Simulation summary

[rVV10] CaSnI4 in C2/m: conventional cell volume (Z = 2) = 489.4 Å³
[DFT-r2SCAN] ThTa4S8 in P63/mmc: conventional cell volume = 545.7 Å³, number of formula units Z = 2, volume per atom = 20.99 Å³
[DFT-PBE] tetragonal calcium cobalt germanide CaCo2Ge2 in I4/mmm: cell volume (Z = 2) = 163.6 Å³
[DFT (LDA)] Rb3TaO8 in I-42m: unit cell volume = 368.8 Å³, number of formula units Z = 2